DFT results

At the AMSET without the carriers' screening of phonons (r2SCAN's bands fitted to HSE06's, with spin-orbit coupling) level, Bi2MgTe4 (R-3m) shows a POP share of the total electron scattering rate at 900 K (pure crystal) of 95 %, a ratio of the maximum n-type power factor along the best axis to the worst-axis power factor at the same carrier concentration (AMSET, 900 K) of 6.0, a (S²σ)_max along the best-performing axis (n-type, T = 900 K, AMSET) of 16.6 μW/(cm K²), an electrical conductivity at an electron concentration of 10¹⁹ cm⁻³ and 900 K (AMSET) of 94 S/cm and an AMSET carrier mobility at an n-type doping level of 10¹⁹ cm⁻³ and T = 900 K of 30 cm2/V·s. At the AMSET without the carriers' screening of phonons (r2SCAN's bands fitted to HSE06's, with spin-orbit coupling) level, MoSeS (P-3m1) shows a POP share of the total electron scattering rate at 900 K (pure crystal) of 45 %, a ratio of the maximum n-type power factor along the best axis to the worst-axis power factor at the same carrier concentration (AMSET, 900 K) of 2.1, a (S²σ)_max along the best-performing axis (n-type, T = 900 K, AMSET) of 119.1 μW/(cm K²), an electrical conductivity at an electron concentration of 10¹⁹ cm⁻³ and 900 K (AMSET) of 66 S/cm and an AMSET carrier mobility at an n-type doping level of 10¹⁹ cm⁻³ and T = 900 K of 41 cm2/V·s.